Simulation summary

Within r²SCAN+U, monoclinic Lu5Mo2O12 (space group C2) is found to have a largest atomic magnetic moment of 0.64 μB, a J_s of 0.05 T and a magnetic energy difference ΔE = E_other − E_FM (lowest-energy other order) of 92 meV per magnetic atom. tetragonal BaMgBiF (space group P4/nmm) (for T = 300 K) was studied in r²SCAN+rVV10, where its upper cut-off frequency enclosing 50% of the integrated spectral thermal conductivity κ(ω) equals 45 cm-1 and its upper cut-off frequency enclosing 90% of the integrated spectral thermal conductivity κ(ω) equals 99 cm-1. Within r²SCAN, tetragonal PdPtZn2 (space group P4/mmm) is found to have a formation energy of -0.62 eV/atom. rhombohedral CsRbHCl (space group R3m) was studied in r²SCAN, where its formation energy equals -1.24 eV/atom. Within r²SCAN+rVV10, monoclinic Ba2SmUS6 (space group P21/c) (remark: 4f levels left out) is found to have a convex hull distance ΔE_hull of 0.0 meV per atom, a density of 5.10 g/cm3 and a net magnetisation without the 4f contribution of 0.00 μB per formula unit. Within HSE06 with spin-orbit coupling where it matters, at 300 K, monoclinic Ag2CdGeSe4 (space group Pc) (carriers: electrons) is found to have an electron density-of-states effective mass (HSE06) of 0.12 mₑ. Within r²SCAN, tetragonal BaTiN2 (space group P4/nmm) is found to have an ε_∞ (r2SCAN) of 7.63. Within r²SCAN, a neutral O vacancy (V(O)) in orthorhombic lead aluminate (PbAl2O4) (space group Ama2) (oxygen-rich environment) is found to have a ΔE_f of 6.06 eV. Within r²SCAN+U+rVV10, triclinic vanadium tetrachloride (VCl4) (space group P-1) is found to have a spin splitting between the valence band edges of 1.69 eV and an energy of the other spin channel's band edge above the conduction band minimum of 0.89 eV. orthorhombic CaB2C6 (space group Fmm2) was studied in r²SCAN+rVV10, where its theoretical energy gap equals 0.73 eV. Within LDA, a sheet of InAt3 (space group C2/m) (1 layer) is found to have a surface IP of 6.01 eV. Ba3CaO4 (space group Cmmm) was studied in PBEsol, where its formation energy equals -2.63 eV/atom.